Calculated properties

We ran r²SCAN on YZrAu4Zn2 (P4/mmm) and found that its ratio of absorption cross-section to particle volume for a small sphere suspended in water at wavelengths of 400 to 700 nm is 22 μm²/μm³ and its ratio of absorption cross-section to particle volume for a small sphere suspended in water at wavelengths of 700 to 1350 nm is 5.7 μm²/μm³.
When DyAl3(BO3)4 (R32) (at 300 K) is calculated with r²SCAN, the lattice thermal conductivity along the a axis within a single 100 nm grain is 7.6 W/(m·K), the phonon thermal conductivity in the b direction inside one 100 nm grain is 7.6 W/(m·K) and the single-grain lattice thermal conductivity κl (c axis, 100 nm grain) is 7.4 W/(m·K).
When MgMoB4 (P6/mmm) is calculated with r²SCAN, the dNN(B–B) is 1.73 Å, the dNN(Mo–B) is 2.42 Å and the dNN(Mg–B) is 2.50 Å.
We ran r²SCAN on La2Ga6Sn (P-3m1) and found that its Ga 4p orbital occupancy per atom is 2.0, its occupied Ga 4p band centre relative to EF is -3.40 eV, its Sn 5s orbital occupancy per atom is 1.2, its occupied Sn 5s band centre relative to EF is -7.88 eV, its Sn 5p orbital occupancy per atom is 2.4 and its occupied Sn 5p band centre relative to EF is -3.72 eV.